Q: What does PBEsol give for MnInSn (space group P4/mbm, #127)?
A: The conventional cell volume is 230.0 Å³ and the number of atoms in the cell is 12.